Simulation summary

* AgGaPo₂ [P3m1, No. 156]: r2SCAN+rVV10 cell volume 135.7 Å³, number of formula units Z 1
* Ca₃ZnO [R3̄c, No. 167]: r2SCAN+rVV10 cell volume (hexagonal axes, 30 atoms) 656.1 Å³
* FeSi-type RuGe: r²SCAN cell volume 114.5 Å³, number of atoms in the cell 8
* Ba₂SrUO₆ [Fm3̄m, No. 225]: r²SCAN cell volume (40 atoms) 708.0 Å³, volume per atom 17.70 Å³
* Bi₄W₃O₁₅ [Ima2, No. 46]: r²SCAN cell volume 1213 Å³, number of formula units Z 4
* C₈H₆N₂O₂S₄ [P1̄, No. 2]: r2SCAN+D3(BJ)-ATM cell volume 271.6 Å³, number of atoms in the cell 22
* PbO [P2₁/m, No. 11]: r2SCAN+rVV10 cell volume (12 atoms) 232.7 Å³
* MgLaPdSi₂ [F222, No. 22]: HISS cell volume (20 atoms) 383.3 Å³, volume per atom 19.16 Å³
* rutile (TiO₂): revTPSS cell volume (6 atoms) 63.78 Å³
* PbZn₃S₄ [I4̄2m, No. 121]: r2SCAN+rVV10 cell volume 360.0 Å³, number of formula units Z 2
* Cs2Y2S3 [R-3m]: r2SCAN+rVV10 cell volume (hexagonal axes, Z = 3) 679.6 Å³, volume per atom 32.36 Å³
* langasite-type Sr₃Ga₃TaSi₂O₁₄: RPBE cell volume (Z = 1) 324.8 Å³, volume per atom 14.12 Å³
* tiemannite (HgSe): BEEF-vdW cell volume (8 atoms) 255.6 Å³
* In₅P₄Sb [Cm, No. 8]: r2SCAN+D3(BJ) cell volume 540.8 Å³, number of formula units Z 2
* Co₄HfZrSi₄ [C2/m, No. 12]: GGA-PBE cell volume (20 atoms) 268.8 Å³, volume per atom 13.44 Å³
* LaRhCo₂ [R3̄m, No. 166]: optPBE-vdW cell volume (hexagonal axes, Z = 3) 226.4 Å³